ZnCdMgTe<sub>3</sub> [Imm2]; HSE06; unit cell volume (12 atoms): 391.7 Å³
SnGe<sub>2</sub>S<sub>5</sub>O [P1]; MACE-MPA-0+D3(BJ) (machine-learned potential); unit cell volume (Z = 1): 205.5 Å³